DFT results

Formula, Space group, Method, Result
Cu2CdSiSe4, I-42m, DFT (r2SCAN), in-plane (ab) hole effective mass 0.84 m_0; hole effective mass along c 0.74 m_0
CsAgMnTe3, P21/m, r2SCAN+rVV10, formation energy -0.57 eV atom⁻¹